DFT results

Calculations on WNa2F6 [P42/mnm] with r2SCAN+U shifted to the HSE06 gap yield a refractive index at long wavelengths of 1.48, an electronic permittivity of 2.20, a refractive index at 589 nm of 1.50, a birefringence at long wavelengths of 0.012, a birefringence at 589 nm of 0.015 and an onset of direct absorption at 1 per μm of 6.06 eV.